With r2SCAN, we obtain for RaSnH₆ (R3̄, #148) a unit cell volume (hexagonal axes) of 326.4 Å³, a number of formula units Z of 3 and a volume per atom of 13.60 Å³.
With MACE-MPA-0 (machine-learned potential), we obtain for TaMn₂B (Cmcm, #63) a unit cell volume (16 atoms) of 179.4 Å³.
Calculations on CaLa₂Al₉ (R3̄m, #166) with r2SCAN yield a unit cell volume (hexagonal axes, Z = 3) of 756.7 Å³.
Calculations on Bi₃Se₄ (R3̄m, #166) with optB86b-vdW yield a unit cell volume (hexagonal axes, 21 atoms) of 608.6 Å³.
Calculations on CoPd₂Se₄ (C2/m, #12) with r2SCAN yield a unit cell volume of 253.1 Å³ and a number of formula units Z of 2.
Calculations on 1:2 ordered perovskite Ba₃MgTa₂O₉ with r2SCAN yield a unit cell volume (15 atoms) of 205.3 Å³ and a volume per atom of 13.69 Å³.
With rev-vdW-DF2, we obtain for CuVSeTe (Pmm2, #25) a unit cell volume of 88.81 Å³ and a number of formula units Z of 1.
Calculations on NbCo₃ (P6₃mc, #186) with PBE+D3 yield a unit cell volume of 287.0 Å³ and a number of formula units Z of 6.
Calculations on Sr₂TiSnO₆ (P4/mbm, #127) with SevenNet-l3i5 (machine-learned potential) yield a unit cell volume (Z = 2) of 259.4 Å³.
Calculations on RuFeIr₄ (Pmmm, #47) with MACE-MPA-0 (machine-learned potential) yield a unit cell volume of 84.17 Å³ and a number of atoms in the cell of 6.
Calculations on scheelite ZrGeO₄ with PBE yield a unit cell volume of 258.1 Å³, a number of atoms in the cell of 24 and a volume per atom of 10.76 Å³.
Calculations on MgSe₂ (R3̄m, #166) with r2SCAN+rVV10 yield a unit cell volume (hexagonal axes) of 220.3 Å³ and a number of formula units Z of 3.
Calculations on SbPO₄ (Cmcm, #63) with PBEsol yield a unit cell volume (Z = 4) of 326.2 Å³.
With r2SCAN, we obtain for Ta₂HfSiC₄ (P3m1, #156) a unit cell volume (8 atoms) of 108.3 Å³.
Calculations on MnSiO₃ (Pbcn, #60) with r2SCAN+U yield a unit cell volume (40 atoms) of 466.4 Å³.
With OFR2, we obtain for SrMgAu₂Zn₂ (P3̄m1, #164) a unit cell volume of 123.1 Å³, a number of formula units Z of 1 and a volume per atom of 20.52 Å³.